DFT results

Task: estimate the optB88-vdW result for PbCd3Te4 (No. 160).
Answer: volume of the conventional unit cell (hexagonal axes) 946.1 Å³ and number of atoms in the cell 24

Q: What does r2SCAN+SOC give for Ag2S3 (No. 71)?
A: The unit cell volume is 193.6 Å³, the number of atoms in the cell is 10 and the volume per atom is 19.36 Å³.

Task: estimate the r2SCAN meta-GGA result for Rb2LiFeF6 (No. 225).
Answer: unit-cell volume (Z = 4) 550.4 Å³

Q: What does DFT (PBEsol) give for Sr3STeSe (No. 10)?
A: The volume of the unit cell is 369.4 Å³ and the number of atoms in the cell is 12.